Compound, Space group, System, Theory, Remark, Result
CuZn2InSe4, I-42m, interstitial H, r2SCAN with HSE06 band edges, further charges may be stable, (+/-) charge transition level above the VBM 1.23 eV; (+/-) charge transition level below the CBM 0.21 eV
lisiguangite (BiCuPtS3), -, Cu-on-Pt antisite, r2SCAN with HSE06 band edges, further charges may be stable, acceptor ionization energy (0/-) 0.95 eV; (0/-) charge transition level below the CBM 0.33 eV
rhombohedral HgCdSeS, "R3m, no. 160", Se vacancy defect, HSE06, further charges may be stable, (2+/0) charge transition level above the VBM 0.67 eV; (2+/0) charge transition level below the CBM 0.03 eV
InGaZnO4, P2/m, "N on O's site next to a vacancy of Zn, an ordered alloy", r²SCAN, the host may rearrange around N_O–v_Zn(+1); N_O–v_Zn can rearrange into a lower defect, (+/2-) charge transition level above the VBM 1.23 eV
triclinic Sc11Nb3O24, "P1, no. 1", Sc interstitial, r2SCAN with HSE06 band edges, further charges may be stable, (3+/2+) charge transition level above the VBM 3.68 eV; (2+/+) charge transition level above the VBM 4.26 eV
monoclinic Hf2RhIrAs2, "Pm, no. 6", "Te incorporated on the As sublattice, 1b site (0.12, 0.5, 0.88)", r2SCAN with HSE06 band edges, -, (+/0) charge transition level above the VBM 0.56 eV; donor ionization energy (+/0) 0.00 eV
tetragonal SrSnO3, I4/mcm, interstitial H, DD-RSH-CAM, -, (+/0) charge transition level above the VBM 4.80 eV; donor ionization energy (+/0) 0.01 eV
Sc2TeS2, Immm, S vacancy, DD-RSH-CAM, further charges may be stable, (2+/+) charge transition level above the VBM 1.10 eV; (2+/+) charge transition level below the CBM 0.67 eV; (+/0) charge transition level above the VBM 1.48 eV; donor ionization energy (+/0) 0.29 eV
orthorhombic Sr2MgSb2, "Cmc21, no. 36", H interstitial, r2SCAN+rVV10 with HSE06 band edges, -, (+/-) charge transition level above the VBM 0.56 eV; (+/-) charge transition level below the CBM 0.80 eV
monoclinic C14H14Cl2N4Zn, "P21, no. 4", "Cl vacancy defect, 2a position with (x, y, z) = (0.08, 0.18, 0.37)", HSE06, -, (+/0) charge transition level above the VBM 3.48 eV; donor ionization energy (+/0) 1.80 eV; acceptor ionization energy (0/-) 4.31 eV; (0/-) charge transition level below the CBM 0.97 eV
rhombohedral Ba3ZnPtO6, "R-3c, no. 167", Pt vacancy defect, HSE06, -, (2-/3-) charge transition level above the VBM 1.07 eV; (2-/3-) charge transition level below the CBM 3.24 eV; (3-/4-) charge transition level above the VBM 1.38 eV; (3-/4-) charge transition level below the CBM 2.93 eV
SrGe2P2, P42mc, Si on P's site, HSE06, -, acceptor ionization energy (0/-) 0.35 eV; (0/-) charge transition level below the CBM 0.78 eV